When an interstitial Be atom in tetragonal PdNi2Nb8Sb4 in I-42m, No. 121 is calculated with r2SCAN meta-GGA, the binding energy (BE) of one additional Be atom is -0.54 eV, the excess volume of the cell with one added Be atom over the pristine cell is 3.6 Å³ and the change in total cell magnetisation on addition of one beryllium atom is 0.00 μB.